Simulation summary

Formula; Space group; System; Method; Donor ionisation energy E_C − E_D calculated with DD-RSH-CAM [eV]; DD-RSH-CAM acceptor ionisation energy of the defect, measured from the valence band edge [eV]; DD-RSH-CAM depth of the defect's deepest level from the nearer band edge [eV]
beta-Al2Te3; P21/c; interstitial Se; the study of a defect in DD-RSH-CAM (with r2SCAN+rVV10's lattice and size correction); 2.28; 1.93; 0.93